Simulation summary

Ag<sub>2</sub>Zn<sub>3</sub>F<sub>8</sub> (C2/m), O<sub>F</sub>, Wyckoff position 4i (0.1, 0, 0.67)
functional: r2SCAN with HSE06 band edges
remark: further charges may be stable
photoluminescence linewidth at 300 K for recombination of a conduction-band electron with the defect in charge state 0: 0.58 eV

tetragonal As<sub>2</sub>O<sub>5</sub>, Cr<sub>As</sub>, at (0.72, 0.72, 0), Wyckoff 4a
functional: r2SCAN with HSE06 band edges
full width at half maximum of the emission band at 300 K for hole capture at charge 0: 0.69 eV

RbGe3As3 (Pnma), As vacancy, site 4c at 0.12 0.25 0.42
functional: r2SCAN+rVV10 with HSE06 band edges
remark: further charges may be stable
photoluminescence linewidth at 300 K for recombination of a conduction-band electron with the defect in charge state +1: 0.28 eV

2H-CuAlO<sub>2</sub> (P6<sub>3</sub>/mmc), V<sub>O</sub>
functional: r2SCAN with HSE06 band edges
remark: further charges may be stable
photoluminescence linewidth at 300 K for recombination of a conduction-band electron with the defect in charge state +1: 0.47 eV

stibiocolumbite (NbSbO<sub>4</sub>), Nb<sub>Sb</sub>
functional: r2SCAN with HSE06 band edges
remark: further charges may be stable
full width at half maximum of the emission band at 300 K for hole capture at charge +1: 0.56 eV

Mg<sub>2</sub>HfO<sub>4</sub> (C2/m), Nb<sub>Hf</sub>
functional: r2SCAN with HSE06 band edges
full width at half maximum of the emission band at 300 K for hole capture at charge 0: 0.75 eV

baddeleyite-type TiO<sub>2</sub> (P2<sub>1</sub>/c), O<sub>i</sub>
functional: r2SCAN with HSE06 band edges
photoluminescence linewidth at 300 K for recombination of a conduction-band electron with the defect in charge state -1: 0.73 eV

orthorhombic Y2TiO5 (Pnma), interstitial Ti
functional: r2SCAN with HSE06 band edges
remark: further charges may be stable
photoluminescence linewidth at 300 K for recombination of a conduction-band electron with the defect in charge state +4: 0.63 eV